First-principles data

- CuNa2S4Si (I-4): r²SCAN mean electron effective mass 2.50 m_e
- C20H14CuO10 (P-1): r2SCAN+rVV10 mean electron effective mass 12.00 m_e
- Mg3Al2S5Se (R3): r²SCAN mean electron effective mass 0.32 m_e
- ZnCdBr4 (P2221): optB88-vdW mean electron effective mass 0.34 m_e
- C26H18Br4CuN4O2 (P-1): r2SCAN+rVV10 mean electron effective mass 48.00 m_e
- Al4Si4AsP3 (Cm): GGA-PBEsol (remark: doubtful) mean electron effective mass 0.32 m_e
- Pb3STeSe (C2/m): DFT-LDA (remark: doubtful) mean electron effective mass 0.12 m_e
- Ba2NaO4Sc (P4/mmm): GGA-PBEsol mean electron effective mass 0.42 m_e
- AgB3BaS6 (Cc): r²SCAN mean electron effective mass 2.60 m_e
- Ag3F7Ti (R3m): DFT-LDA mean electron effective mass 0.64 m_e
- C4H20N4O6P2Zn (P21/c): r2SCAN+rVV10 mean electron effective mass 1.10 m_e
- LaInS2 (R3m): GGA-PBEsol mean electron effective mass 1.12 m_e
- LaSb3S6 (P21/m): r2SCAN+rVV10 mean electron effective mass 0.53 m_e
- RbSeO2F (P21/m), +0.8% biaxial strain in the (001) plane: GGA-PBEsol (remark: doubtful) mean electron effective mass 1.12 m_e
- AlGa3S4I4 (Cm): rVV10 mean electron effective mass 0.28 m_e
- Al7Ca6FO16 (I-42d): r²SCAN mean electron effective mass 0.57 m_e